Task: estimate the r2SCAN+U result for Sr2MnHfO6 (P4/mmm).
Answer: E above hull 69 meV per atom, calculated density 6.67 g/cm3 and heat of formation with spin-orbit effects included -3.078 eV per atom